DFT results

Crystal, Space group, Method, Remark, Magnetic moment per formula unit [μB]
CrGaB2O6, R-3, PBEsol+SOC, -, 3.0
Pd(CN)2, Cmmm, HSEsol, -, 0.00
MgAl2SiO6, R3, r2SCAN+rVV10, -, 0.00
TbH3, Pmma, r2SCAN, 4f moments left out, 0.00